Computed values

Within DD-RSH-CAM, In_{Cd} in MgCdZn2Se4 (No. 121) (remark: further charges may be stable) is found to have a (+/0) charge transition level above the VBM of 3.06 eV and a (+/0) charge transition level below the CBM of 0.03 eV.
amorphous B0.6La0.4O0.91N0.39 in contact with 1L-WSe2 was studied in r²SCAN (remark: a learned potential made the glass; this method failed its lab check), where its dielectric layer mass density equals 4.516 g/cm^3 and its ε_inf (insulator) equals 3.806.